Calculated properties

monoclinic AgPdZr2F11(11-1) surface (space group C2/m, #12), F termination above F and Zr, from the bulk band edges | r2SCAN | surface ionization potential (IP): 6.71 eV
monoclinic KCu2(SO4)2(OH)2(001) surface (space group C2/m, #12), a half-occupied layer of KO2 termination above S, from the bulk band edges | r2SCAN | surface ionization potential (IP): 6.67 eV
rhombohedral MgHBr(0001) surface (space group R-3m, #166) | r2SCAN+rVV10 | surface ionization potential (IP): 5.88 eV
triclinic NiVO3(10-1) surface (space group P-1, #2), O termination above 2 O, from the bulk band edges | r2SCAN+U | surface ionization potential (IP): 5.70 eV
hexagonal La3AgGeS7(10-10) surface (space group P6_3, #173), S termination above S and La, from the bulk band edges | HSE06 | surface ionization potential (IP): 6.28 eV
rhombohedral CuInS2 (copper indium sulfide) (space group R3m, #160), (11-20)-oriented surface, 3.9 Å film | r2SCAN+D4 | surface ionization potential (IP): 5.60 eV; vs experiment: CuInS2 (I-42d): surface ionisation energy 5.05 eV
Li4TiSe4 (space group Pnma), (100) surface | r2SCAN+rVV10 | surface ionization potential (IP): 5.64 eV
BaSr2V2O8 (space group R-3m), (10-11) surface, ending in half a plane of Ba over Sr, from the bulk band edges | HSE06 | surface ionization potential (IP): 5.68 eV
rhombohedral CaLaPS(10-17) surface (space group R3m, #160), a half-occupied layer of S termination above Ca, from the bulk band edges | r2SCAN+rVV10 | surface ionization potential (IP): 4.63 eV
Sc2GaAlN4 (space group C2/m), (010) surface, 6.1 Å film | HSE06 | surface ionization potential (IP): 4.56 eV
triclinic C20H26MnN4O12S2(1-10) surface (space group P-1, #2), H2O (out of CH2O) termination above 2 O (out of HO2), 2 H, H, 2 H (out of CH2), H (out of H2N), C3O (out of C4O), CS, MnC2H3N2O4 (out of MnC2H4N2O4) and CS, from the bulk band edges | r2SCAN+rVV10 | surface ionization potential (IP): 4.95 eV
tetragonal K2MnF4 (potassium tetrafluoromanganate(II)) (space group I4/mmm, #139), (001)-oriented surface, F termination above K, from the bulk band edges | r2SCAN+U | surface ionization potential (IP): 4.16 eV
KGdMo2O8 (space group P-1), (001) surface, ending in K over O, from the bulk band edges | r2SCAN | surface ionization potential (IP): 6.00 eV
tetragonal Cu2CdSiSe4(102) surface (space group I-42m, #121), Se termination above Cu2CdSiSe2, from the bulk band edges | HSE06 | surface ionization potential (IP): 5.84 eV
Al4TiO8 (space group C2/m), (20-1) surface | r2SCAN | surface ionization potential (IP): 8.39 eV
hexagonal GOS(10-11) surface (space group P-3m1, #164), 5.9 Å film | HISS | surface ionization potential (IP): 2.57 eV